1. tetragonal Ti3MnPd4 (space group No. 123): r²SCAN (remark: elastically unstable) elastic constant (C11) 132 GPa, elastic constant (C12) 139 GPa, elastic constant (C13) 120 GPa, elastic constant (C33) 166 GPa, elastic constant (C44) 72.7 GPa, elastic constant (C66) 94.2 GPa
2. ErOsB4 (space group Pbam): r²SCAN resistivity times mean free path along worst axis 35.0 ×10⁻¹⁶ Ω m²